First-principles data

francisite (BiCu3O2(SeO3)2Cl) by r2SCAN+rVV10 → total spin moment 3.0 μB/formula unit